First-principles data

amorphous TiO$_{2}$, iridium-for-titanium substitution by HSE (remark: this method missed its lab check; a learned potential made the glass; only 2 of 6 sites gave a value) => standard deviation over sites of the vertical level above valence band (charge -2 to -3) 0.18 eV